Simulation summary

LDA predicts that platinum (space group Fm-3m) has a unit cell volume (4 atoms) of 58.95 Å³ and a volume per atom of 14.74 Å³.

r2SCAN predicts that lithium hexahydridoplatinate(IV) (space group Fm-3m) has a unit cell volume of 295.4 Å³ and a number of formula units Z of 4.

PBE predicts that Pt2Pd3 (space group C2/m) has a unit cell volume (Z = 2) of 153.8 Å³.

PBE predicts that Mn4CoB2P (space group I4/mcm) has a unit cell volume (Z = 4) of 313.6 Å³.

PET-MAD-S 1.6 (machine-learned potential) gives Cs4WTeO6 (space group P3) a unit cell volume (12 atoms) of 325.9 Å³ and a volume per atom of 27.16 Å³.

HSE06+D3(BJ) predicts that Mo2Se3S (space group P-1) has a unit cell volume of 229.6 Å³ and a number of formula units Z of 2.

PBEsol gives CdTlAs3O6 (space group R3) a unit cell volume (hexagonal axes, 33 atoms) of 639.9 Å³.

HSE06 gives BaSr2O3 (space group P-3m1) a unit cell volume of 110.5 Å³ and a number of formula units Z of 1.

PBEsol gives nickel monoaluminide (space group P213) a unit cell volume (Z = 4) of 95.94 Å³ and a volume per atom of 11.99 Å³.

r2SCAN predicts that CaBeSi (space group P63/mmc) has a unit cell volume of 113.8 Å³ and a number of formula units Z of 2.

PBE+U predicts that Sr2SnZrO6 (space group P4/mmm) has a unit cell volume (10 atoms) of 141.9 Å³ and a volume per atom of 14.19 Å³.

PBEsol predicts that Sm3YO4Br4 (space group I4mm) has a unit cell volume (24 atoms) of 489.0 Å³ and a volume per atom of 20.38 Å³.

HSE06 predicts that Y2Zr2Se7 (space group C2/m) has a unit cell volume of 712.4 Å³, a number of formula units Z of 2 and a volume per atom of 32.38 Å³.

MACE-MPA-0 (machine-learned potential) predicts that NiAs-type molybdenum mononitride (space group P63/mmc) has a unit cell volume (Z = 2) of 41.16 Å³ and a volume per atom of 10.29 Å³.

PBEsol predicts that bismite (bismuth trioxide) has a unit cell volume of 324.6 Å³ and a number of formula units Z of 4.

r2SCAN predicts that Mg4Ga3B6 (space group R-3m) has a unit cell volume (hexagonal axes, Z = 6) of 943.0 Å³.

r²SCAN+U+rVV10 gives AgFeOBr2 (space group P21/m) a unit cell volume of 430.8 Å³ and a number of atoms in the cell of 20.

PBEsol gives Pu2AsP (space group P4/mmm) a unit cell volume of 91.30 Å³ and a number of formula units Z of 1.

r²SCAN+U predicts that sodium hexafluoronickelate(III) (space group C2/m) has a unit cell volume of 491.2 Å³ and a number of atoms in the cell of 40.

LDA gives HfAuZn4 (space group P6/mmm) a unit cell volume (Z = 1) of 89.54 Å³.

r2SCAN gives ZrIr2Be (space group Fm-3m) a unit cell volume of 235.7 Å³, a number of atoms in the cell of 16 and a volume per atom of 14.73 Å³.

r²SCAN+D3(BJ) gives MgZnPb2Br8 (space group C2/m) a unit cell volume of 734.3 Å³ and a number of formula units Z of 2.

GFN1-xTB (tight binding) gives ZrIr7 (space group Fm-3m) a unit cell volume (32 atoms) of 526.0 Å³.

PET-OMat-S (machine-learned potential) gives TiWV2C4 (space group C2/m) a unit cell volume of 154.5 Å³, a number of formula units Z of 2 and a volume per atom of 9.656 Å³.

r2SCAN predicts that Hf3TaSb4 (space group R3) has a unit cell volume (hexagonal axes) of 514.7 Å³ and a number of formula units Z of 3.

PBE predicts that hcp palladium (space group P63/mmc) has a unit cell volume of 30.76 Å³ and a number of atoms in the cell of 2.

r2SCAN gives KYSe2 (space group P63/mmc) a unit cell volume of 232.9 Å³, a number of atoms in the cell of 8 and a volume per atom of 29.11 Å³.

PBE gives U2As3 (space group Pnma) a unit cell volume of 456.6 Å³ and a number of atoms in the cell of 20.

vdW-DF3-opt1 predicts that VPd2Cu (space group P4/mmm) has a unit cell volume (Z = 1) of 53.84 Å³.

r²SCAN+rVV10 predicts that α-quartz germanium oxide has a unit cell volume (9 atoms) of 118.6 Å³.

MS-PBEl predicts that BaSr2MgTe4 (space group P2/m) has a unit cell volume of 300.0 Å³ and a number of atoms in the cell of 8.

PBEsol gives MgGaSiN3 (space group Cc) a unit cell volume (24 atoms) of 261.4 Å³.